PET-OMat-S (machine-learned potential) gives orthorhombic Y2Mn2IrRuGe4 (C222, #21) a cell volume V (20 atoms) of 351.1 Å³ and a volume per atom of 17.56 Å³. PET-OMAD-S (machine-learned potential) gives Li2ZrN2 (P-3m1) a volume of the conventional unit cell of 49.73 Å³ and a number of atoms in the cell of 5. PBEsol gives monoclinic AuGe2 (C2/c, #15) a unit cell volume (12 atoms) of 218.5 Å³. r²SCAN gives rhombohedral Ga3AlPSb3 (R3m, #160) a cell volume (hexagonal axes) of 643.5 Å³ and a number of formula units Z of 3. r²SCAN predicts that cubic antiperovskite Ba3SnO has a volume of the unit cell (5 atoms) of 163.5 Å³. PET-OMAD-S (machine-learned potential) gives orthorhombic ZnBi (Pbca, #61) a unit cell volume (Z = 8) of 419.6 Å³ and a volume per atom of 26.23 Å³. vdW-DF3-opt1 gives trigonal Si2CGe (P3m1, #156) a cell volume V (Z = 1) of 60.86 Å³. r²SCAN gives Li2GaAlSi2 (P-4m2) a conventional cell volume of 102.2 Å³ and a number of formula units Z of 1.